Calculated properties

ZnO [F-43m] by r²SCAN -> unit cell volume 94.92 Å³, number of formula units Z 4, volume per atom 11.86 Å³
FeSi3Y [Cmmm] by r²SCAN -> volume of the conventional unit cell 335.4 Å³, number of formula units Z 4
MoPt3 [Pm-3m] by HSE06 -> volume of the conventional unit cell 61.17 Å³, number of formula units Z 1, volume per atom 15.29 Å³
ordered TaSi0.5Ge0.5 [Pmmm] by PET-OMAD-S (machine-learned potential) -> unit-cell volume (4 atoms) 63.79 Å³, volume per atom 15.95 Å³